Computed values

NaCdBr3 (R-3, #148) by DD-PBE0 => calculated smallest direct gap 5.187 eV
SrAgSeCl (P4/nmm), on the lattice of SrAgTeCl by LDA (remark: doubtful) => mean electronic relative permittivity 7.072, long-wavelength refractive index (mean over directions) 2.659
ScNiP (P2_1/m, #11) by r²SCAN => interband ε2 (3 eV) 16, interband ε2 (5 eV) 9.7
a-ZrO2 with a largely disordered Zr3Pb overlayer, interfacial oxygen 4.5 nm⁻² by r²SCAN with HSE06 band edges (remark: a learned potential made the glass; doubtful) => hole barrier 4.296 eV
URuAl (P-62m, #189) by r²SCAN => mean Bader basin volume (U) 20.5 Å³, mean Bader basin volume (Ru) 25.6 Å³, mean Bader basin volume (Al) 9.1 Å³
ordered Hf0.75Zr0.25O2 (I-42m, #121) by r²SCAN => mean phonon frequency (Hf) 148 cm-1, mean phonon frequency (Zr) 219 cm-1, mean phonon frequency (O) 457 cm-1
InO (I4/mmm, #139), temperature: 900, bands: hse06, carriers: electrons, doping: 19 by r²SCAN's bands fitted to HSE06's (with spin-orbit coupling) => band gap of the bands used, in HSE06 with spin-orbit coupling 1.64 eV
LiNb3O8 (Cmcm, #63), hole-type charge carriers by r²SCAN with spin–orbit coupling (remark: The holes are so heavy that they may hop rather than move in bands, which the calculation assumes) => highest power factor over relaxation time (300 K) 10 ×10¹⁰ W/(m K² s), highest power factor over relaxation time (600 K) 15 ×10¹⁰ W/(m K² s), highest power factor over relaxation time (900 K) 17 ×10¹⁰ W/(m K² s)